Computed values

Calculations on monoclinic AlW2MoO8 (space group P2/c) with HSE06 yield a computed electronic band gap of 1.55 eV.
With r²SCAN, we obtain for wurtzite AlP a modulus of rigidity of 50 GPa and a Young's modulus of 126 GPa.
With r²SCAN, we obtain for cubic BiNiSe (space group P213) a wavelength at the reflectance minimum of 630 nm and a reflectivity at the dip of 51 %.
With r2SCAN+U, we obtain for monoclinic AgNi(CO3)2 (space group C2/c) a single-crystal elastic constant C11 of 138 GPa, a single-crystal elastic constant C12 of 93.1 GPa, a single-crystal elastic constant C13 of 101 GPa, a single-crystal elastic constant C22 of 172 GPa, a single-crystal elastic constant C23 of 67.0 GPa and a single-crystal elastic constant C33 of 198 GPa.